UKO₃F (#107) by r²SCAN+rVV10 => heat of formation -3.09 eV/atom